Simulation summary

1. SbOF3 (P-1), evaluated at temperature T = 300 K: r2SCAN+rVV10 lattice thermal conductivity 1.5 W/(m K), isotopically pure lattice thermal conductivity 1.5 W/(m K), lattice thermal conductivity in 100 nm grains 1.2 W/(m K), lattice thermal diffusivity 0.71 mm²/s, isochoric heat capacity 2.11 MJ/(m³ K), heat capacity weighted anharmonic linewidth percent of frequency 3.2
2. monoclinic WO2 (P21/c): r2SCAN+U elastic constant (C46) -5.7 GPa
3. ZnO (zinc oxide), vanadium atom occupying a zinc lattice site, at the defect's most favorable μ limit: r2SCAN with HSE06 band edges (remark: further charges may be stable) formation energy with Fermi level at valence band top (charge +3) -4.38 eV, formation energy with Fermi level at valence band top (charge +2) -3.36 eV
4. ZrNbCu2Sn4 (Cm): BEEF-vdW calculated band gap 0.00 eV
5. Zr4GaAsN2 (P-6m2): r2SCAN mean interband ε2 from 800 to 2500 nm 35
6. La2SF4 (R-3m): PBEsol, at the ground state's structure estimated depth of Ce³⁺'s 5d level below the conduction band -0.05 eV
7. MoNiAl2 (P4mm): PBEsol resistivity times mean free path, ρλ (in the basal plane) 10.08 10⁻¹⁶ Ω m², resistivity times mean free path, ρλ (along c) 18.39 10⁻¹⁶ Ω m²
8. Mn2As, (110) film, about 8 Å thick, with Co for the outermost Mn: optPBE-vdW (remark: doubtful) calculated band gap 0.00 eV
9. SrRuSi (P4/nmm): r2SCAN volume 25.5 Å³/atom
10. YZrP2 (P4/mmm): PBEsol lowest optical phonon at the zone centre (negative if imaginary) 123.4 cm⁻¹, resistivity from phonons at 300 K (in the basal plane) 25.50 μΩ cm, resistivity from phonons at 300 K (along c) 16.58 μΩ cm, electron-phonon coupling constant λ 0.430, electrons' mean free path at 300 K 7.038 nm
11. PdAu4(201) (C2/m), PdAu4-terminated, with PdAu4 beneath: r2SCAN surface energy 0.95 J/m2
12. Zn4Se3S (R3m), sulfur self-interstitial: HSE06 transition level above valence band (+1/0) 0.17 eV, transition level below conduction band (+1/0) 2.30 eV, transition level above valence band (0/-2) 2.45 eV, transition level below conduction band (0/-2) 0.02 eV
13. FrCmSe4 (P4/nbm): r2SCAN+rVV10 shifted to the HSE06 gap refractive index at 589 nm (across c) 3.20, refractive index at 589 nm (along c) 2.46
14. ScRuCo2C (P4/mmm): r2SCAN net magnetic moment 0.32 μB/atom
15. CsO2Cl (Cmcm), -1.5% (100) biaxial strain: HSE06+BSE binding energy of the lowest direct exciton 3.267 eV
16. Mg3Se2S (Cmc21): HSE06 (remark: without LO-TO splitting) highest zone-center phonon frequency 333 cm-1